Calculated properties

| crystal | space group | theory | result |
|---|---|---|---|
| F4Rn | P2_1/c | r2SCAN+rVV10 | electron m* at 12° relative to the c axis 1.8 m_e; electron mass parallel to the b-axis 3.0 m_e; electron mass in a direction 12° away from the perpendicular to the b–c plane 3.4 m_e |
| CdMgO4Sn | Imma | r2SCAN | c-axis electron effective mass 0.26 m_e; electron mass parallel to the b-axis 0.27 m_e; effective mass of electrons along the crystallographic a axis 0.28 m_e |
| C24H22Na2O12P4 | P-1 | r2SCAN+rVV10 | me* at 2° from a 2.0 m_e |
| BaCdPF | P4/nmm | r2SCAN | me* in the ab plane 0.21 m_e; c-axis electron effective mass 1.5 m_e |
| KHCO2 | Cmcm | r2SCAN | effective mass of electrons along the crystallographic a axis 1.7 m_e; electron mass parallel to the b-axis 1.8 m_e; c-axis electron effective mass 2.9 m_e |
| AlBe2LiTe4 | I-42m | r2SCAN+rVV10 | me* in the ab plane 0.55 m_e; c-axis electron effective mass 0.45 m_e |
| C21H14O2S | P2_1 | r2SCAN+rVV10 | electron mass parallel to the b-axis 6.6 m_e |
| Li2O5Ti2 | C2/m | r2SCAN | electron mass parallel to the b-axis 1.3 m_e; me* at 2° from a 2.8 m_e; me* at 2° from the ab-plane normal 25 m_e |
| C14H11CsO4 | C2/c | r2SCAN+rVV10 | electron mass in a direction 19° away from the perpendicular to the b–c plane 4.5 m_e; electron mass parallel to the b-axis 7.3 m_e; electron m* at 19° relative to the c axis 8.0 m_e |
| ordered Al2CSe0.5S0.5 | I-4 | r2SCAN | me* in the ab plane 0.28 m_e; c-axis electron effective mass 0.51 m_e |
| OsSSb | P2_1/c | r2SCAN | electron mass parallel to the b-axis 0.93 m_e; me* at 7° from a 1.5 m_e; me* at 7° from the ab-plane normal 2.6 m_e |
| Cs2ScTe4Y | P2/m | r2SCAN+rVV10 | electron mass parallel to the b-axis 0.49 m_e; me* at 4° from a 0.61 m_e; me* at 4° from the ab-plane normal 0.80 m_e |
| C14H18N2O5Zn | C2/c | r2SCAN+rVV10 | c-axis electron effective mass 2.1 m_e; effective electron mass along a* 18 m_e |
| Ca2N2O11Ti6 | Cm | r2SCAN | electron mass parallel to the b-axis 0.75 m_e; electron mass in a direction 4° away from the perpendicular to the b–c plane 4.0 m_e; electron m* at 4° relative to the c axis 12 m_e |
| ordered Hf0.25Zr0.75S2 | R-3m | r2SCAN+rVV10 | me* in the ab plane 0.52 m_e; c-axis electron effective mass 0.90 m_e |
| Br8CsGe2La | P-1 | r2SCAN+rVV10 | me* at 18° from [1−1−1] 0.85 m_e; me* at 22° from b 1.7 m_e; me* at 27° from a 2.9 m_e |